Within r²SCAN, Ce1 Li2 Se4 Sm1 (space group P2/m, No. 10) is found to have a volume of 24.8 Å3/atom.